DFT results

Calculations on Ba2BiTe4 (No. 12) with r2SCAN+rVV10 yield a quadrupole coupling size (Bi) of 161 MHz and a highest NQR line (Bi) of 26.5 MHz. Calculations on La2Au6Ga (P-3m1) with r²SCAN yield a bulk modulus of 98 GPa. With r2SCAN+D3(BJ), we obtain for VSnTiS6 (No. 8) a volume of 20.0 Å³ per atom. Calculations on Cu2ZrSeS2 (C2/m) with r²SCAN yield a mean Bader charge (Cu) of 0.41 e, a mean Bader charge (Zr) of 2.04 e, a mean Bader charge (Se) of -0.71 e and a mean Bader charge (S) of -1.07 e. With PBEsol, we obtain for Na2HgSnSe4 (No. 82) a formation energy of -0.60 eV per atom. With PBEsol, we obtain for SrCdTi2N4 (No. 99) a calculated smallest direct gap of 0.492 eV. With r²SCAN, we obtain for AgZn15 (P-6m2) a permittivity at 633 nm (ε1) of -21 and a permittivity at 633 nm (ε2) of 50. Calculations on LiVO(AsO4) (Pnma) with r2SCAN+U yield an energy above hull of 0.0 meV/atom and a density of 3.89 g/cm³. With r²SCAN, we obtain for Ag2ZnBi (No. 123) a states at the Fermi level of 0.28 per eV per atom. With r2SCAN+U, we obtain for YCrTeO6 (No. 163) a highest mode slope of 4.7 cm-1/GPa, a highest mode Gruneisen parameter of 1.00, a least Gruneisen parameter of modes from 50 cm-1 of -0.62 and a bulk modulus of 157 GPa. Calculations on NaSrZrSbO6 (No. 216) (gap: G0W0, wavelength: 193, period: 100, width: 30, height: 150) with r2SCAN with the gap of G0W0@r2SCAN, with independent particles yield a film's refractive index n at 193 nm of 2.22 and a film's extinction coefficient k at 193 nm of 0.00. With TM, we obtain for neutral palladium on the tin site (site 2 of 2) in TiPd12Sn3 (No. 123) (32-atom cell) a density of states within about 0.4 eV of the Fermi level of 0.597 states/eV per atom. With r2SCAN+rVV10, we obtain for Ni4InSn2Sb (No. 25) (on the lattice of Au4InSn2Sb) a calculated band gap of 0.00 eV. With Meep, on r2SCAN, we obtain for La2GdO3 (No. 164) a wire-grid extinction ratio at 248 nm of 4.1 dB and a wire-grid transmittance at 248 nm of 68 %. Calculations on Y5Ni2Ga (No. 140) with r²SCAN yield an electrons per atom (filled shells, Y 4d) of 2.1, a band centre from the Fermi level (filled shells, Y 4d) of -1.60 eV, an electrons per atom (filled shells, Ni 3d) of 8.9, a band centre from the Fermi level (filled shells, Ni 3d) of -1.95 eV, an electrons per atom (filled shells, Ga 4s) of 1.2 and a band centre from the Fermi level (filled shells, Ga 4s) of -6.18 eV. With r2SCAN+U shifted to the HSE06 gap, we obtain for CsKMoF6 (P-31c) a calculated onset above band gap of 3.52 eV, an onset of direct absorption at 10 per μm of 5.88 eV, a direct absorption at 589 nm of 0.00 per μm and an efficiency of an ideal solar cell 0.5 μm thick by direct absorption of 0.3 %.